When LiBaScF6 (space group P-31c) is calculated with r2SCAN, the field gradient Vzz (F) is 1.79 ×10²¹ V/m² and the field gradient's asymmetry (F) is 0.29.

We ran r2SCAN on Sc4ZrNi (space group P4/mmm) and found that its field gradient Vzz (Zr) is 0.61 ×10²¹ V/m², its field gradient's asymmetry (Zr) is 0.00, its quadrupole coupling size (Zr) is 2.61 MHz, its highest NQR line (Zr) is 0.784 MHz, its field gradient Vzz (Ni) is 1.27 ×10²¹ V/m² and its field gradient's asymmetry (Ni) is 0.00.

We ran r2SCAN on KAgHfSeS2 (space group P21/m) and found that its field gradient Vzz (Hf) is 9.66 ×10²¹ V/m², its field gradient's asymmetry (Hf) is 0.93, its quadrupole coupling size (Hf) is 788 MHz, its highest NQR line (Hf) is 153 MHz, its field gradient Vzz (Se) is 16.7 ×10²¹ V/m² and its field gradient's asymmetry (Se) is 0.02.

When BaFeCoAs2 (space group I-4m2) is calculated with r2SCAN, the field gradient Vzz (Ba) is -6.74 ×10²¹ V/m², the field gradient's asymmetry (Ba) is 0.13, the quadrupole coupling size (Ba) is 38.5 MHz, the highest NQR line (Ba) is 19.3 MHz, the field gradient Vzz (Fe) is 1.04 ×10²¹ V/m² and the field gradient's asymmetry (Fe) is 0.58.

We ran r2SCAN+rVV10 on LiBaPmSe3 (space group P21/m) and found that its field gradient Vzz (Li) is 0.035 ×10²¹ V/m², its field gradient's asymmetry (Li) is 0.54, its quadrupole coupling size (Li) is 0.034 MHz, its highest NQR line (Li) is 0.018 MHz, its field gradient Vzz (Ba) is 2.87 ×10²¹ V/m² and its field gradient's asymmetry (Ba) is 0.57.

We ran r2SCAN on LaRuGa (space group P4/nmm) and found that its field gradient Vzz (La) is -3.54 ×10²¹ V/m², its field gradient's asymmetry (La) is 0.00, its quadrupole coupling size (La) is 17.7 MHz, its highest NQR line (La) is 3.78 MHz, its field gradient Vzz (Ru) is 11.4 ×10²¹ V/m² and its field gradient's asymmetry (Ru) is 0.00.

We ran r2SCAN+rVV10 on C22H28CuN2O10 (space group P-1) and found that its field gradient Vzz (N) is -7.71 ×10²¹ V/m², its field gradient's asymmetry (N) is 0.10, its quadrupole coupling size (N) is 3.81 MHz, its highest NQR line (N) is 2.96 MHz, its field gradient Vzz (Cu) is -13.6 ×10²¹ V/m² and its field gradient's asymmetry (Cu) is 0.40.

We ran r2SCAN on Zr2Pd2Sn (space group P4/mbm) and found that its field gradient Vzz (Zr) is 7.20 ×10²¹ V/m², its field gradient's asymmetry (Zr) is 0.78, its quadrupole coupling size (Zr) is 30.6 MHz, its highest NQR line (Zr) is 8.39 MHz, its field gradient Vzz (Pd) is -5.78 ×10²¹ V/m² and its field gradient's asymmetry (Pd) is 0.95.

We ran r2SCAN on Mg2Rh5AlB2 (space group P4/mbm) and found that its field gradient Vzz (Mg) is -0.44 ×10²¹ V/m², its field gradient's asymmetry (Mg) is 0.35, its quadrupole coupling size (Mg) is 2.12 MHz, its highest NQR line (Mg) is 0.621 MHz, its field gradient Vzz (Al) is 0.67 ×10²¹ V/m² and its field gradient's asymmetry (Al) is 0.00.

We ran r2SCAN on CaYb(CN2)Cl2 (space group Cm) and found that its field gradient Vzz (C) is -4.20 ×10²¹ V/m² and its field gradient's asymmetry (C) is 0.05.

We ran r2SCAN on Zr3Al2 (space group P4/mbm) and found that its field gradient Vzz (Al) is 2.05 ×10²¹ V/m², its field gradient's asymmetry (Al) is 0.15, its quadrupole coupling size (Al) is 7.26 MHz and its highest NQR line (Al) is 2.17 MHz.

When Ba2Pt2In3Sn (space group Cm) is calculated with r2SCAN, the field gradient Vzz (Sn) is 9.21 ×10²¹ V/m² and the field gradient's asymmetry (Sn) is 0.32.

When CoTi2S4 (space group C2/m) is calculated with r2SCAN, the field gradient Vzz (Co) is 2.00 ×10²¹ V/m², the field gradient's asymmetry (Co) is 0.04, the quadrupole coupling size (Co) is 20.3 MHz, the highest NQR line (Co) is 4.34 MHz, the field gradient Vzz (Ti) is -2.44 ×10²¹ V/m² and the field gradient's asymmetry (Ti) is 0.14.

When Sr2SnSbS5 (space group Cmc21) is calculated with r2SCAN+rVV10, the field gradient Vzz (Sn) is -9.85 ×10²¹ V/m², the field gradient's asymmetry (Sn) is 0.74, the field gradient Vzz (Sb) is 17.3 ×10²¹ V/m², the field gradient's asymmetry (Sb) is 0.55, the quadrupole coupling size (Sb) is 227 MHz and the highest NQR line (Sb) is 64.7 MHz.

When Sc5Mg4Al (space group P4/mmm) is calculated with r2SCAN, the field gradient Vzz (Al) is -1.04 ×10²¹ V/m², the field gradient's asymmetry (Al) is 0.00, the quadrupole coupling size (Al) is 3.68 MHz and the highest NQR line (Al) is 1.10 MHz.

When wallisite TlPbCuAs2S5 is calculated with r2SCAN, the field gradient Vzz (Tl) is -11.2 ×10²¹ V/m², the field gradient's asymmetry (Tl) is 0.94, the field gradient Vzz (Pb) is -10.5 ×10²¹ V/m², the field gradient's asymmetry (Pb) is 0.93, the field gradient Vzz (Cu) is 7.38 ×10²¹ V/m² and the field gradient's asymmetry (Cu) is 0.26.